r2SCAN run on Ca3Se2Te (No. 164) finished: atomic volume = 28.3 A^3/atom